DFT results

| Compound | Space group | Case | Theory | Remark | Result |
|---|---|---|---|---|---|
| ScTiPd2 | Fm-3m | - | r2SCAN | - | magnetic moment 0.00 Bohr magnetons per atom |
| Zr₄CoAu | P4/mmm | - | r2SCAN | - | N(EF) 0.49 per eV per atom |
| Y₂WC₂ | P4₂/mnm | - | r2SCAN | - | Y-site Vzz -13.2 ×10²¹ V/m²; asymmetry parameter η of the Y EFG tensor 0.00; W-site Vzz -23.2 ×10²¹ V/m²; asymmetry parameter η of the W EFG tensor 0.08 |
| TiNbPd₁₄ | P4/mmm | - | r2SCAN | - | ρ × λ (worst axis) 14.5 ×10⁻¹⁶ Ω m² |
| HfOsSi | Ima2 | (231) surface | r2SCAN | - | specific surface energy 2.27 J m⁻² |
| Hg5Re2O10 | P21/c | - | r²SCAN+rVV10 | - | heat of formation -1.15 eV per atom |
| ZrAuZn₂ | Fm3̄m | - | r2SCAN | - | electronic DOS in a window of about ±0.2 eV centered on the Fermi energy 0.467 states/eV per atom; average Fermi velocity 4.819 10⁵ m/s; isotropically averaged Drude plasma energy 4.610 eV; mean ρ0 × λ over crystal directions 12.87 10⁻¹⁶ Ω m² |
| Cs3TlTe2O8 | P-3m1 | - | r2SCAN | - | Tl-site Vzz -2.65 ×10²¹ V/m²; asymmetry parameter η of the Tl EFG tensor 0.00; Te-site Vzz -3.97 ×10²¹ V/m²; asymmetry parameter η of the Te EFG tensor 0.00 |
| V₄MnFe₂ | C2/m | - | r2SCAN | - | shear modulus G 73 GPa; elastic modulus 183 GPa |
| Pa₂CHTe₂ | Ibam | - | r2SCAN | - | density of states at the Fermi level with spin-orbit coupling 0.65 per eV per atom |
| ordered In₀.₂Ga₀.₈As | Imm2 | - | r2SCAN | - | heat of formation -0.43 eV per atom |
| Ba₆AsP₂N | P2₁/c | - | r²SCAN+rVV10 | - | me* (17° from [100]) 0.31 m₀; me* along b 0.33 m₀; me* (17° from c*) 0.42 m₀ |
| Nb₂VS₄ | Pbcm | - | r²SCAN+rVV10 | - | max. atomic moment 2.09 μ_B; saturation magnetisation μ_0M_s 0.00 T; energetic preference for ferromagnetism over the lowest-lying alternative ordering -159 meV per magnetic atom |
| Cu(O₂)F | C222₁ | at 600 K | r²SCAN+rVV10 | - | κph 4.3 W/m-K; lattice thermal conductivity without isotope scattering 4.3 W/m-K; κL at 100 nm grain size 3.7 W/m-K; thermal diffusivity α (lattice only) 1.2 mm²/s; volumetric heat capacity at constant volume 3.70 MJ/(m³ K); heat-capacity-weighted anharmonic phonon linewidth as a percentage of frequency 4.2 |
| MoO₃ | P6₃/m | substitutional fluorine on the oxygen site (F_O), site 6h at 0.01 0.28 0.25, in equilibrium with the phases into which the crystal would decompose | r²SCAN with HSE06 band edges | further charges may be stable | defect formation energy at the valence band maximum (q = +1) -1.77 eV; defect formation energy at the valence band maximum (q = 0) 0.70 eV |
| Zr₃Fe₄Si₄ | Immm | - | r2SCAN | - | bulk modulus B 152 GPa |
| Ba₆AuIn₂N | P2₁/c | - | r2SCAN | - | Bader partial charge averaged over Ba sites 1.14 e; Bader partial charge averaged over Au sites -1.18 e; Bader partial charge averaged over In sites -1.89 e; Bader partial charge averaged over N sites -1.86 e |
| LaCo4Ga | P-6m2 | - | r2SCAN | - | dNN(Co–Co) 2.42 Å; shortest Co–Ga bond length 2.48 Å; shortest La–Ga bond length 3.02 Å |
| Ag₂HgGeTe₂Se₂ | C2 | - | Meep, on r²SCAN+rVV10 with the gap of HSE06 | - | wire-grid polarizer extinction ratio at 248 nm 33.1 dB; wire grid polarizer transmission (248 nm) 44 % |
| C36 Laves phase TiCo₂ | - | - | r2SCAN | - | plasma frequency ωp 2.61 eV; r.m.s. Fermi speed 1.84 ×10⁵ m/s; ρ0λ product 16.0 ×10⁻¹⁶ Ω m²; minimum plasma energy ħω_p 2.33 eV; largest principal value of ωp 2.73 eV; resistivity–mean free path product along the best axis 14.9 ×10⁻¹⁶ Ω m² |
| Na2ZnSiS4 | I-4 | (100) surface | r2SCAN | - | valence band maximum below the vacuum level 6.28 eV |
| La3CmO7 | Cmcm | - | r2SCAN | - | energy separation between the spin-up and spin-down valence band maxima 0.77 eV; spin splitting between the conduction band edges 1.92 eV |
| CsKNa₂Te₂ | P3̄m1 | - | PBEsol | - | mean atomic volume 36.4 Å3/atom |
| MnPd₄Au₃ | I4/mmm | - | r2SCAN | - | slope of ln(magnetic moment) vs. ln(volume) 0.07; bulk modulus under hydrostatic loading 162 GPa |
| Sc₄SnC₂Sb | P6̄m2 | - | r2SCAN | - | Sn-site Vzz -37.0 ×10²¹ V/m²; asymmetry parameter η of the Sn EFG tensor 0.00; C-site Vzz 0.46 ×10²¹ V/m²; asymmetry parameter η of the C EFG tensor 0.00; Sb-site Vzz -34.9 ×10²¹ V/m²; asymmetry parameter η of the Sb EFG tensor 0.00 |
| Hf₂MnPt | P4/mmm | - | r2SCAN | - | shortest Hf–Mn bond length 2.85 Å; shortest Hf–Pt bond length 2.85 Å |
| LiPbF₃ | R3m | - | HSE06 | - | computed Eg^dir 5.595 eV |
| In₂GaAsPSb | Cm | +1.12% shear strain between [100] and [010] | SOGGA | - | lowest Γ-point phonon frequency excluding acoustic modes (imaginary reported as negative) 43.41 cm-1 |
| Fe₄(PO₄)₃ | Cc | - | r²SCAN+U | - | occupation n_3d per Fe atom 6.0; centre of gravity of the occupied Fe 3d states with respect to the top of the valence band -4.68 eV; occupation n_3p per P atom 1.0; centre of gravity of the occupied P 3p states with respect to the top of the valence band -7.15 eV; occupation n_2p per O atom 5.1; centre of gravity of the occupied O 2p states with respect to the top of the valence band -4.96 eV |
| half-Heusler TiRhSb | F-43m | - | r²SCAN with spin–orbit coupling | - | valence-band split-off energy 0.13 eV; spin-orbit-induced spin splitting in the valence band 0.00 meV; spin-splitting energy ΔE (CB) 0.00 meV |
| TiTaIrNi5 | Pmm2 | -1.5% biaxial strain in the (010) plane | HSE12 | - | computed band gap Eg 0.00 eV |
| Rb₂HgAcF₈ | P1̄ | - | HSE06 | - | computed smallest direct band-gap energy Eg,dir 2.44 eV; computed E_gap with SO coupling 2.12 eV |